Task: estimate the r2SCAN result for Sn3Ga2 (space group I4/mmm, No. 139).
Answer: energy above hull 230 meV/atom, cohesive energy 2.86 eV/atom, states at Fermi level 0.45 per eV per atom, unenhanced Sommerfeld coefficient 5.35 mJ/(mol K²), density 6.95 g/cm³ and formation energy with spin-orbit coupling 0.234 eV/atom

Task: estimate the r2SCAN result for GaZn7Ag4 (space group P-3m1, No. 164).
Answer: energy above hull 55 meV/atom, cohesive energy 2.04 eV/atom, states at Fermi level 0.27 per eV per atom, unenhanced Sommerfeld coefficient 7.8 mJ/(mol K²) and density 8.55 g/cm³

Task: estimate the r2SCAN+rVV10 result for MoTa2Se6 (space group C2/m, No. 12).
Answer: energy above hull 50 meV/atom, cohesive energy 5.15 eV/atom, states at Fermi level 0.29 per eV per atom, unenhanced Sommerfeld coefficient 6.12 mJ/(mol K²), density 7.79 g/cm³ and formation energy with spin-orbit coupling -0.830 eV/atom

Task: estimate the r2SCAN result for Pu2NpF8 (space group C2/m, No. 12).
Answer: energy above hull 32 meV/atom, cohesive energy 5.67 eV/atom, states at Fermi level 0.83 per eV per atom, unenhanced Sommerfeld coefficient 21.6 mJ/(mol K²), density 9.60 g/cm³ and formation energy with spin-orbit coupling -3.969 eV/atom

Q: What does r2SCAN give for Ir3Mn (space group Cmmm, No. 65)?
A: The energy above hull is 10 meV/atom, the cohesive energy is 6.39 eV/atom, the states at Fermi level is 0.89 per eV per atom, the unenhanced Sommerfeld coefficient is 8.36 mJ/(mol K²), the density is 18.71 g/cm³ and the formation energy with spin-orbit coupling is -0.249 eV/atom.

Task: estimate the r2SCAN result for Ni3IrGa (space group P21/c).
Answer: energy above hull 56 meV/atom, cohesive energy 4.95 eV/atom, states at Fermi level 0.79 per eV per atom, unenhanced Sommerfeld coefficient 9.25 mJ/(mol K²), density 12.17 g/cm³ and formation energy with spin-orbit coupling -0.170 eV/atom

Q: What does r2SCAN+rVV10 give for HgScTc2O8 (space group P-3m1)?
A: The energy above hull is 117 meV/atom, the cohesive energy is 5.20 eV/atom, the states at Fermi level is 0.40 per eV per atom, the unenhanced Sommerfeld coefficient is 11.3 mJ/(mol K²), the density is 4.28 g/cm³ and the formation energy with spin-orbit coupling is -1.773 eV/atom.

Q: What does r2SCAN give for Ga3Ni2Y (space group Cmcm, No. 63)?
A: The energy above hull is 25 meV/atom, the cohesive energy is 4.24 eV/atom, the states at Fermi level is 0.45 per eV per atom, the unenhanced Sommerfeld coefficient is 6.42 mJ/(mol K²) and the density is 7.31 g/cm³.

Task: estimate the r2SCAN result for CoTi2B2 (space group P4/mbm, No. 127).
Answer: energy above hull 45 meV/atom, cohesive energy 6.08 eV/atom, states at Fermi level 0.39 per eV per atom, unenhanced Sommerfeld coefficient 4.60 mJ/(mol K²) and density 5.63 g/cm³

Q: What does r2SCAN give for IrNiLa (space group P-6m2, No. 187)?
A: The energy above hull is 33 meV/atom, the cohesive energy is 5.78 eV/atom, the states at Fermi level is 0.33 per eV per atom, the unenhanced Sommerfeld coefficient is 2.37 mJ/(mol K²), the density is 10.56 g/cm³ and the formation energy with spin-orbit coupling is -0.528 eV/atom.

Task: estimate the r2SCAN result for Y2Ge3 (space group Immm).
Answer: energy above hull 25 meV/atom, cohesive energy 4.78 eV/atom, states at Fermi level 0.32 per eV per atom, unenhanced Sommerfeld coefficient 3.80 mJ/(mol K²) and density 6.03 g/cm³

Q: What does r2SCAN give for Hf2AuAl2 (space group P4/mbm)?
A: The energy above hull is 14 meV/atom, the cohesive energy is 5.22 eV/atom, the states at Fermi level is 0.24 per eV per atom, the unenhanced Sommerfeld coefficient is 2.85 mJ/(mol K²), the density is 11.07 g/cm³ and the formation energy with spin-orbit coupling is -0.574 eV/atom.

Task: estimate the r2SCAN result for Li4Mg2HgTl (space group P-4m2).
Answer: energy above hull 6 meV/atom, cohesive energy 1.81 eV/atom, states at Fermi level 0.29 per eV per atom, unenhanced Sommerfeld coefficient 5.52 mJ/(mol K²), density 5.28 g/cm³ and formation energy with spin-orbit coupling -0.304 eV/atom

Q: What does r2SCAN give for IrCoMn4Si2 (space group P-4m2, No. 115)?
A: The energy above hull is 122 meV/atom, the cohesive energy is 4.62 eV/atom, the states at Fermi level is 0.56 per eV per atom, the unenhanced Sommerfeld coefficient is 10.48 mJ/(mol K²), the density is 9.12 g/cm³ and the formation energy with spin-orbit coupling is -0.357 eV/atom.

Q: What does r2SCAN give for Sc10C3Bi4 (space group I4/mmm, No. 139)?
A: The energy above hull is 0.0 meV/atom, the cohesive energy is 5.04 eV/atom, the states at Fermi level is 0.69 per eV per atom, the unenhanced Sommerfeld coefficient is 27.5 mJ/(mol K²), the density is 6.40 g/cm³ and the formation energy with spin-orbit coupling is -0.768 eV/atom.

Q: What does r2SCAN give for AlGa2La2 (space group C2/m, No. 12)?
A: The energy above hull is 27 meV/atom, the cohesive energy is 4.09 eV/atom, the states at Fermi level is 0.46 per eV per atom, the unenhanced Sommerfeld coefficient is 5.50 mJ/(mol K²) and the density is 5.85 g/cm³.